First-principles data

formula & space group & functional & result \\
\hline
Ni2TaSe3 & P2_1/m & r²SCAN+rVV10 & cell volume V 230.4 Å³; number of formula units Z 2; volume per atom 19.20 Å³ \\
C13H9BF2N2O & Cc & r²SCAN+rVV10 & volume of the conventional unit cell (112 atoms) 1083 Å³ \\
Tl3Sr2BaS3Cl3 & Cm & optPBE-vdW & volume of the conventional unit cell (Z = 2) 787.5 Å³ \\
chromium dinitride & P-6m2 & r2SCAN & unit-cell volume 23.34 Å³; number of formula units Z 1 \\
TaNi3 & Pmmn & EAM (force field) & conventional cell volume 95.45 Å³; number of formula units Z 2 \\
PtFeLiO4 & Imma & r2SCAN & cell volume (28 atoms) 307.7 Å³; volume per atom 10.99 Å³ \\
HfSc2SrO6 & P4/mmm & PBEsol & unit cell volume 123.9 Å³; number of atoms in the cell 10 \\
Co3Sc & Pm-3m & r2SCAN & volume of the unit cell 51.36 Å³; number of formula units Z 1 \\
Hf2TaNbC4 & P2/m & r2SCAN & unit cell volume 94.15 Å³; number of formula units Z 1 \\
GeSn5O6 & Cm & PBE & conventional cell volume 438.9 Å³; number of formula units Z 2; volume per atom 18.29 Å³ \\
double perovskite ReMnBa2O6 & - & PBE+U & cell volume V 563.6 Å³; number of formula units Z 4 \\
Cs2CuGaBi2 & P42/m & r2SCAN & cell volume V 482.6 Å³; number of formula units Z 2 \\